DFT results

crystal, space group, system, theory, remark, substitution energy E_sub [eV]
MgCu4In, F-43m, "Ag substituting for Cu, 1 in 16", r²SCAN, -, 0.41
chalcopyrite CuBSe₂, -, "Bi-for-Cu substitution, substituted fraction x = 1/10", LDA, doubtful: it includes the strain energy of another functional's geometry, 4.24
MoVTa₂C₂, P3m1, "Mn-for-vanadium substitution, substituted fraction x = 1/4", BLYP, doubtful: it includes the strain energy of another functional's geometry, 1.03
ZnIrTaMg, F4̄3m, "Cu-for-Ir substitution, substituted fraction x = 1/8", vdW-DF2, doubtful: it includes the strain energy of another functional's geometry, 2.20
Al₁₂Sr, C2/m, "Ga-for-Al substitution (site 3 of 3), substituted fraction x = 1/24", r²SCAN, -, -0.04
CdCu₂GeTe₄, I4̄2m, "Au-for-Cu substitution, substituted fraction x = 1/8", AM05, doubtful: it includes the strain energy of another functional's geometry, 0.22
Ti₂ZrHfS₈, -, "Sc-for-Ti substitution in a sheet, substituted fraction x = 1/6", PET-MAD-S 1.6 (machine-learned potential), -, -0.58
Hf6MnSn2, P-62m, "Bi substituting for Sn, 1 in 6", LDA, doubtful: it includes the strain energy of another functional's geometry, 0.58
AuCrSe₄, P2/m, "Ta-for-Cr substitution, substituted fraction x = 1/4", GGA-PBEsol, -, -0.08
ilmenite-type ZnSiO₃, -, "Sb-for-Zn substitution, substituted fraction x = 1/8", GGA-PBEsol, -, 4.66
Sc3NiAu2, P4/mmm, "Pt substituting for Ni, 1 in 4", optPBE-vdW, doubtful: it includes the strain energy of another functional's geometry, -1.54
MgCd6Te7, Cm, "Ga substituting for Cd (site 3 of 3), 1 in 12", r²SCAN+D3(BJ), doubtful: it includes the strain energy of another functional's geometry, 1.24
BeRbI₃, C2/m, "Te-for-I substitution (3-fold site), substituted fraction x = 1/18", PET-OMat-S (machine-learned potential), -, 1.63
cubic Laves phase YCo2, Fd-3m, "Lu substituting for Y, 1 in 8", GGA-PBEsol, -, -0.25
CsBC4N4, C2/c, "Ge substituting for B, 1 in 4", r²SCAN+D3(BJ), doubtful: it includes the strain energy of another functional's geometry, 4.51
Ti₃TaSi₂Ge₂, Pmm2, "Mo-for-Ta substitution, substituted fraction x = 1/4", vdW-DF3-opt2, doubtful: it includes the strain energy of another functional's geometry, 0.29